CaLa₂YFe (P4/mmm, #123) | DFT (r2SCAN) | number of electrons per f.u. not assigned to any atom 0.12
Sr3FeN3 (P63/m) | DFT (r2SCAN) | number of electrons per f.u. not assigned to any atom 0.12
La₅Sc₄In₄ (I4/m, #87) | DFT (r2SCAN) | number of electrons per f.u. not assigned to any atom 0.28
Zr₅Ga (P4/mmm, #123) | DFT (r2SCAN) | number of electrons per f.u. not assigned to any atom 0.06